Q: What does DFT (r2SCAN) give for Al8EuFe4 [I4/mmm, no. 139]?
A: The real part of the dielectric function at 633 nm is 0.71 and the dielectric loss factor ε″ at 633 nm wavelength is 16.

Q: What does DFT (r2SCAN) give for LaSi10 [P6_3/mmc, no. 194]?
A: The real part of the dielectric function at 633 nm is -5.9 and the dielectric loss factor ε″ at 633 nm wavelength is 42.

Task: estimate the DFT (r2SCAN) result for PdZn5 [Cmmm, no. 65].
Answer: real part of the dielectric function at 633 nm -16 and dielectric loss factor ε″ at 633 nm wavelength 19

Task: estimate the DFT (r2SCAN) result for CoFe12Ge3 [Pm-3m, no. 221].
Answer: dielectric loss factor ε″ at 633 nm wavelength 21

Task: estimate the DFT (r2SCAN) result for Ga3Mg2Pt4 [Cmce, no. 64].
Answer: real part of the dielectric function at 633 nm -11 and dielectric loss factor ε″ at 633 nm wavelength 14

Task: estimate the DFT (r2SCAN) result for Sc3Cu2Al4 [C2/m].
Answer: real part of the dielectric function at 633 nm -3.3 and dielectric loss factor ε″ at 633 nm wavelength 12

Task: estimate the DFT (r2SCAN) result for MnSi2TaY2 [P-4m2, no. 115].
Answer: real part of the dielectric function at 633 nm 5.7 and dielectric loss factor ε″ at 633 nm wavelength 15

Task: estimate the DFT (r2SCAN) result for Ba2Au3Zn4Al [P-4m2].
Answer: real part of the dielectric function at 633 nm -12 and dielectric loss factor ε″ at 633 nm wavelength 18

Task: estimate the DFT (r2SCAN) result for HfNZr4 [C2/c, no. 15].
Answer: real part of the dielectric function at 633 nm 0.79 and dielectric loss factor ε″ at 633 nm wavelength 24

Q: What does DFT (r2SCAN) give for TiW [Amm2, no. 38]?
A: The real part of the dielectric function at 633 nm is -2.9 and the dielectric loss factor ε″ at 633 nm wavelength is 18.

Q: What does DFT (r2SCAN) give for CrRh2Sn [P4/mmm, no. 123]?
A: The real part of the dielectric function at 633 nm is -2.3 and the dielectric loss factor ε″ at 633 nm wavelength is 21.

Task: estimate the DFT (r2SCAN) result for Ga3MgSc [Cmcm, no. 63].
Answer: real part of the dielectric function at 633 nm -2.1 and dielectric loss factor ε″ at 633 nm wavelength 27

Task: estimate the DFT (r2SCAN) result for MnNi9Sc2 [P4/mmm, no. 123].
Answer: real part of the dielectric function at 633 nm 3.3 and dielectric loss factor ε″ at 633 nm wavelength 31

Q: What does DFT (r2SCAN) give for Ca2Ni4P3Si [P4mm, no. 99]?
A: The real part of the dielectric function at 633 nm is 2.6 and the dielectric loss factor ε″ at 633 nm wavelength is 8.6.

Task: estimate the DFT (r2SCAN) result for HfIn2Ti [P4/mmm, no. 123].
Answer: real part of the dielectric function at 633 nm 3.6 and dielectric loss factor ε″ at 633 nm wavelength 17

Q: What does DFT (r2SCAN) give for Sr3Au6Ge2Si [P-3m1]?
A: The real part of the dielectric function at 633 nm is 3.6 and the dielectric loss factor ε″ at 633 nm wavelength is 18.

Task: estimate the DFT (r2SCAN) result for GeNbSb [P4/nmm, no. 129].
Answer: real part of the dielectric function at 633 nm 22 and dielectric loss factor ε″ at 633 nm wavelength 17

Q: What does DFT (r2SCAN) give for Ru2GaAs [P4/mmm]?
A: The real part of the dielectric function at 633 nm is 12 and the dielectric loss factor ε″ at 633 nm wavelength is 16.

Q: What does DFT (r2SCAN) give for Sc3Ni [Immm]?
A: The real part of the dielectric function at 633 nm is -1.1 and the dielectric loss factor ε″ at 633 nm wavelength is 13.

Task: estimate the DFT (r2SCAN) result for ScCoRuP2 [I-4m2].
Answer: real part of the dielectric function at 633 nm 2.1 and dielectric loss factor ε″ at 633 nm wavelength 17

Q: What does DFT (r2SCAN) give for RhScY [Pnma, no. 62]?
A: The real part of the dielectric function at 633 nm is 0.24 and the dielectric loss factor ε″ at 633 nm wavelength is 17.

Q: What does DFT (r2SCAN) give for La2MgNi [P4/mmm, no. 123]?
A: The real part of the dielectric function at 633 nm is -4.4 and the dielectric loss factor ε″ at 633 nm wavelength is 21.

Task: estimate the DFT (r2SCAN) result for Sr2Pd6P [C2/m].
Answer: real part of the dielectric function at 633 nm -0.93 and dielectric loss factor ε″ at 633 nm wavelength 15

Task: estimate the r2SCAN+rVV10 result for CuMnTe2 [P-4m2, no. 115].
Answer: real part of the dielectric function at 633 nm 4.5 and dielectric loss factor ε″ at 633 nm wavelength 1.3